[r2SCAN with HSE06 band edges] BaZn2(PO4)2 (P21/c), K on Ba's site (remark: further charges may be stable): ZPL energy for electron capture by the 0 charge state = 4.48 eV, lattice reorganization energy λ (e⁻ capture, initial q = 0) = 1.28 eV, avg. phonon energy (e⁻ capture at q = 0) = 75 meV, Huang–Rhys factor (lower bound) for electron capture in the 0 charge state = 17.0, classical CC-diagram barrier to nonradiative electron trapping by a defect of charge 0 = 2.01 eV, Eem (radiative e⁻ capture, initial charge 0) = 3.20 eV
[r2SCAN with HSE06 band edges] BaAg2MgV2O8 (No. 147), Al_Mg defect (remark: further charges may be stable): ZPL energy for hole capture by the 0 charge state = 3.37 eV, E_rel (h⁺ capture at q = 0) = 0.82 eV, mean energy of the phonons coupled to hole capture by a centre of charge 0 = 75 meV, lower bound on the HR factor for hole capture at charge 0 = 10.9, classical activation barrier to radiationless hole capture at a centre of charge 0 = 1.97 eV, luminescence band maximum for radiative capture of a hole by the defect with charge 0 = 2.55 eV
[r2SCAN with HSE06 band edges] Al2(CN2)3 (No. 167), H_i defect: ZPL energy for hole capture by the -1 charge state = 2.13 eV, E_rel (h⁺ capture at q = -1) = 1.12 eV, luminescence band maximum for radiative capture of a hole by the defect with charge -1 = 1.01 eV, emission bandwidth at room temperature for hole capture by a center of charge -1 = 0.67 eV
[r2SCAN+rVV10 with HSE06 band edges] K3Ag3As2 (No. 166), Sr_Ag defect: ZPL energy for hole capture by the 0 charge state = 1.43 eV, E_rel (h⁺ capture at q = 0) = 0.10 eV, luminescence band maximum for radiative capture of a hole by the defect with charge 0 = 1.33 eV, emission bandwidth at room temperature for hole capture by a center of charge 0 = 0.17 eV
[r2SCAN with HSE06 band edges] monoclinic ZrO2, Si_O defect, on the 4e position, fractional coordinates 0.43, 0.17, 0.66 (remark: further charges may be stable): ZPL energy for hole capture by the +2 charge state = 2.88 eV, E_rel (h⁺ capture at q = +2) = 1.00 eV, mean energy of the phonons coupled to hole capture by a centre of charge +2 = 61 meV, lower bound on the HR factor for hole capture at charge +2 = 16.2, luminescence band maximum for radiative capture of a hole by the defect with charge +2 = 1.89 eV
[r2SCAN with HSE06 band edges] Cs2LiAl3F12 (No. 166), Al_Li defect (remark: further charges may be stable): ZPL energy for hole capture by the 0 charge state = 7.82 eV, E_rel (h⁺ capture at q = 0) = 2.11 eV, mean energy of the phonons coupled to hole capture by a centre of charge 0 = 55 meV, lower bound on the HR factor for hole capture at charge 0 = 38.7, classical activation barrier to radiationless hole capture at a centre of charge 0 = 3.86 eV, luminescence band maximum for radiative capture of a hole by the defect with charge 0 = 5.71 eV
[r2SCAN with HSE06 band edges] diamond-cubic Ge (Fd-3m), S on Ge's site (remark: further charges may be stable): ZPL energy for hole capture by the 0 charge state = 0.43 eV, E_rel (h⁺ capture at q = 0) = 0.12 eV, mean energy of the phonons coupled to hole capture by a centre of charge 0 = 23 meV, lower bound on the HR factor for hole capture at charge 0 = 5.1, classical activation barrier to radiationless hole capture at a centre of charge 0 = 0.21 eV, luminescence band maximum for radiative capture of a hole by the defect with charge 0 = 0.31 eV
[r2SCAN with HSE06 band edges] MgAl2O4 spinel, Mg_Al defect (remark: further charges may be stable): ZPL energy for electron capture by the 0 charge state = 5.51 eV, lattice reorganization energy λ (e⁻ capture, initial q = 0) = 1.36 eV, avg. phonon energy (e⁻ capture at q = 0) = 73 meV, Huang–Rhys factor (lower bound) for electron capture in the 0 charge state = 18.6, classical CC-diagram barrier to nonradiative electron trapping by a defect of charge 0 = 3.15 eV, Eem (radiative e⁻ capture, initial charge 0) = 4.15 eV
[r2SCAN with HSE06 band edges] MgBeS2 (I-42d), N on S's site: ZPL energy for electron capture by the 0 charge state = 3.01 eV, lattice reorganization energy λ (e⁻ capture, initial q = 0) = 0.72 eV, avg. phonon energy (e⁻ capture at q = 0) = 61 meV, Huang–Rhys factor (lower bound) for electron capture in the 0 charge state = 11.7, classical CC-diagram barrier to nonradiative electron trapping by a defect of charge 0 = 1.83 eV, Eem (radiative e⁻ capture, initial charge 0) = 2.29 eV
[r2SCAN with HSE06 band edges] scheelite-type CaMoO4, F_O defect (remark: further charges may be stable): ZPL energy for hole capture by the 0 charge state = 3.56 eV, E_rel (h⁺ capture at q = 0) = 1.06 eV, mean energy of the phonons coupled to hole capture by a centre of charge 0 = 72 meV, classical activation barrier to radiationless hole capture at a centre of charge 0 = 1.48 eV, luminescence band maximum for radiative capture of a hole by the defect with charge 0 = 2.50 eV, emission bandwidth at room temperature for hole capture by a center of charge 0 = 0.69 eV
[r2SCAN with HSE06 band edges] Sm2CoScO6 (P21/c), Mg incorporated on the Sm sublattice (remark: further charges may be stable): ZPL energy for electron capture by the 0 charge state = 3.63 eV, lattice reorganization energy λ (e⁻ capture, initial q = 0) = 0.63 eV, avg. phonon energy (e⁻ capture at q = 0) = 77 meV, Huang–Rhys factor (lower bound) for electron capture in the 0 charge state = 8.2, classical CC-diagram barrier to nonradiative electron trapping by a defect of charge 0 = 3.57 eV, Eem (radiative e⁻ capture, initial charge 0) = 3.00 eV
[r2SCAN with HSE06 band edges] Na5Nd4Si4O16F (No. 82), Al_Si defect: ZPL energy for electron capture by the 0 charge state = 5.00 eV, lattice reorganization energy λ (e⁻ capture, initial q = 0) = 1.13 eV, avg. phonon energy (e⁻ capture at q = 0) = 58 meV, Huang–Rhys factor (lower bound) for electron capture in the 0 charge state = 19.5, classical CC-diagram barrier to nonradiative electron trapping by a defect of charge 0 = 3.31 eV, Eem (radiative e⁻ capture, initial charge 0) = 3.87 eV
[r2SCAN with HSE06 band edges] YF3 (No. 165), Y_i defect: ZPL energy for hole capture by the +2 charge state = 6.94 eV, E_rel (h⁺ capture at q = +2) = 1.37 eV, mean energy of the phonons coupled to hole capture by a centre of charge +2 = 50 meV, lower bound on the HR factor for hole capture at charge +2 = 27.6, luminescence band maximum for radiative capture of a hole by the defect with charge +2 = 5.57 eV
[r2SCAN with HSE06 band edges] Ca2ScSbO6 (P21/c), Ca vacancy (remark: further charges may be stable): ZPL energy for electron capture by the -1 charge state = 4.25 eV, lattice reorganization energy λ (e⁻ capture, initial q = -1) = 1.24 eV, avg. phonon energy (e⁻ capture at q = -1) = 57 meV, Huang–Rhys factor (lower bound) for electron capture in the -1 charge state = 21.7, classical CC-diagram barrier to nonradiative electron trapping by a defect of charge -1 = 1.83 eV, Eem (radiative e⁻ capture, initial charge -1) = 3.01 eV
[r2SCAN with HSE06 band edges] Zn2GeSiN4 (No. 4), V_Ge defect: ZPL energy for electron capture by the +1 charge state = 2.24 eV, lattice reorganization energy λ (e⁻ capture, initial q = +1) = 0.89 eV, avg. phonon energy (e⁻ capture at q = +1) = 65 meV, Huang–Rhys factor (lower bound) for electron capture in the +1 charge state = 13.8, classical CC-diagram barrier to nonradiative electron trapping by a defect of charge +1 = 0.51 eV, Eem (radiative e⁻ capture, initial charge +1) = 1.35 eV
[r2SCAN with HSE06 band edges] Zn4O(AsO4)2 (P21/c), Zn vacancy, site 4e at 0.29 0.74 0.96: ZPL energy for electron capture by the -1 charge state = 2.15 eV, lattice reorganization energy λ (e⁻ capture, initial q = -1) = 0.64 eV, avg. phonon energy (e⁻ capture at q = -1) = 60 meV, Huang–Rhys factor (lower bound) for electron capture in the -1 charge state = 10.7, classical CC-diagram barrier to nonradiative electron trapping by a defect of charge -1 = 0.89 eV, Eem (radiative e⁻ capture, initial charge -1) = 1.51 eV